{"formula": "monoclinic Y4C7", "sg": "P2_1/c, No. 14", "case": "p-type carriers", "xc": "HSE06 + SOC", "highest power factor over relaxation time (with a coefficient of at least 100 microvolt per K, 600 K) [×10¹⁰ W/(m K² s)]": 13}